Simulation summary

Ca2Ni3Ge (R-3m) was studied in DFT (r2SCAN), where its reflectivity for light of wavelength 450 nm equals 43 %, its reflectivity for light of wavelength 550 nm equals 54 %, its reflectivity for light of wavelength 633 nm equals 63 % and its reflectivity for light of wavelength 650 nm equals 65 %.
TiFe4P2 (P4_2/mnm) was studied in DFT (r2SCAN), where its reflectivity for light of wavelength 450 nm equals 52 %, its reflectivity for light of wavelength 550 nm equals 53 %, its reflectivity for light of wavelength 633 nm equals 55 % and its reflectivity for light of wavelength 650 nm equals 55 %.
Within r²SCAN+rVV10, AuGa2Te4 (P-42m) is found to have a reflectivity for light of wavelength 450 nm of 33 %, a reflectivity for light of wavelength 550 nm of 29 %, a reflectivity for light of wavelength 633 nm of 27 % and a reflectivity for light of wavelength 650 nm of 26 %.
Within DFT (r2SCAN), Ni4GeP (Pnma) is found to have a reflectivity for light of wavelength 450 nm of 51 %, a reflectivity for light of wavelength 550 nm of 55 %, a reflectivity for light of wavelength 633 nm of 56 % and a reflectivity for light of wavelength 650 nm of 57 %.
La2PdSn2 (C2/m) was studied in DFT (r2SCAN), where its reflectivity for light of wavelength 450 nm equals 43 %, its reflectivity for light of wavelength 550 nm equals 45 %, its reflectivity for light of wavelength 633 nm equals 46 % and its reflectivity for light of wavelength 650 nm equals 47 %.
Ba2MgIn6 (P-3m1) was studied in DFT (r2SCAN), where its reflectivity for light of wavelength 450 nm equals 60 %, its reflectivity for light of wavelength 550 nm equals 64 %, its reflectivity for light of wavelength 633 nm equals 64 % and its reflectivity for light of wavelength 650 nm equals 64 %.
Within DFT (r2SCAN), ScTiIr2 (P4/mmm) is found to have a reflectivity for light of wavelength 450 nm of 47 %, a reflectivity for light of wavelength 550 nm of 46 %, a reflectivity for light of wavelength 633 nm of 50 % and a reflectivity for light of wavelength 650 nm of 50 %.
Ta4Ru5Ga (P4/mmm) was studied in DFT (r2SCAN), where its reflectivity for light of wavelength 450 nm equals 54 %, its reflectivity for light of wavelength 550 nm equals 51 %, its reflectivity for light of wavelength 633 nm equals 50 % and its reflectivity for light of wavelength 650 nm equals 50 %.
Ni5SnGe (P4/mmm) was studied in DFT (r2SCAN), where its reflectivity for light of wavelength 450 nm equals 48 %, its reflectivity for light of wavelength 550 nm equals 59 %, its reflectivity for light of wavelength 633 nm equals 63 % and its reflectivity for light of wavelength 650 nm equals 63 %.
YRu2Zn2C (P4/mmm) was studied in DFT (r2SCAN), where its reflectivity for light of wavelength 450 nm equals 46 %, its reflectivity for light of wavelength 550 nm equals 52 %, its reflectivity for light of wavelength 633 nm equals 50 % and its reflectivity for light of wavelength 650 nm equals 50 %.
Sr3Au4Zn7 (C2/m) was studied in DFT (r2SCAN), where its reflectivity for light of wavelength 450 nm equals 65 %, its reflectivity for light of wavelength 550 nm equals 65 %, its reflectivity for light of wavelength 633 nm equals 69 % and its reflectivity for light of wavelength 650 nm equals 70 %.
CaPt2Si (Pnma) was studied in DFT (r2SCAN), where its reflectivity for light of wavelength 450 nm equals 48 %, its reflectivity for light of wavelength 550 nm equals 47 %, its reflectivity for light of wavelength 633 nm equals 50 % and its reflectivity for light of wavelength 650 nm equals 50 %.
La2Rh4IrB4 (Fmmm) was studied in DFT (r2SCAN), where its reflectivity for light of wavelength 450 nm equals 43 %, its reflectivity for light of wavelength 550 nm equals 51 %, its reflectivity for light of wavelength 633 nm equals 54 % and its reflectivity for light of wavelength 650 nm equals 56 %.
BaBiO3 (Imma) was studied in DFT (r2SCAN), where its reflectivity for light of wavelength 450 nm equals 15 %, its reflectivity for light of wavelength 550 nm equals 10 %, its reflectivity for light of wavelength 633 nm equals 4 % and its reflectivity for light of wavelength 650 nm equals 3 %.
Fe2VGe (Fm-3m) was studied in DFT (r2SCAN), where its reflectivity for light of wavelength 450 nm equals 60 %, its reflectivity for light of wavelength 550 nm equals 56 %, its reflectivity for light of wavelength 633 nm equals 54 % and its reflectivity for light of wavelength 650 nm equals 54 %.
Ni3ZnB (Pmma) was studied in DFT (r2SCAN), where its reflectivity for light of wavelength 450 nm equals 52 %, its reflectivity for light of wavelength 550 nm equals 55 %, its reflectivity for light of wavelength 633 nm equals 58 % and its reflectivity for light of wavelength 650 nm equals 58 %.
Within DFT (r2SCAN), BiAlAsO6 (P-31c) is found to have a reflectivity for light of wavelength 450 nm of 25 %, a reflectivity for light of wavelength 550 nm of 20 %, a reflectivity for light of wavelength 633 nm of 13 % and a reflectivity for light of wavelength 650 nm of 12 %.
Within DFT (r2SCAN), CoSi4 (P3121) is found to have a reflectivity for light of wavelength 450 nm of 57 %, a reflectivity for light of wavelength 550 nm of 55 %, a reflectivity for light of wavelength 633 nm of 55 % and a reflectivity for light of wavelength 650 nm of 55 %.
Within r²SCAN+rVV10, CuNi2Te3 (P2_1/m) is found to have a reflectivity for light of wavelength 450 nm of 37 %, a reflectivity for light of wavelength 550 nm of 48 %, a reflectivity for light of wavelength 633 nm of 53 % and a reflectivity for light of wavelength 650 nm of 55 %.
Within DFT (r2SCAN), ScAg2Sb (P4/mmm) is found to have a reflectivity for light of wavelength 450 nm of 47 %, a reflectivity for light of wavelength 550 nm of 51 %, a reflectivity for light of wavelength 633 nm of 53 % and a reflectivity for light of wavelength 650 nm of 53 %.
Sc8GeP3Se4 (R-3m) was studied in DFT (r2SCAN), where its reflectivity for light of wavelength 450 nm equals 32 %, its reflectivity for light of wavelength 550 nm equals 33 %, its reflectivity for light of wavelength 633 nm equals 34 % and its reflectivity for light of wavelength 650 nm equals 34 %.
Au5Ge2Sb2 (C2/m) was studied in DFT (r2SCAN), where its reflectivity for light of wavelength 450 nm equals 58 %, its reflectivity for light of wavelength 550 nm equals 61 %, its reflectivity for light of wavelength 633 nm equals 61 % and its reflectivity for light of wavelength 650 nm equals 61 %.
Within DFT (r2SCAN), LaNiSi (P-6m2) is found to have a reflectivity for light of wavelength 450 nm of 40 %, a reflectivity for light of wavelength 550 nm of 48 %, a reflectivity for light of wavelength 633 nm of 52 % and a reflectivity for light of wavelength 650 nm of 58 %.
Within DFT (r2SCAN), CaIr4B4 (P4_2/nmc) is found to have a reflectivity for light of wavelength 450 nm of 53 %, a reflectivity for light of wavelength 550 nm of 51 %, a reflectivity for light of wavelength 633 nm of 53 % and a reflectivity for light of wavelength 650 nm of 53 %.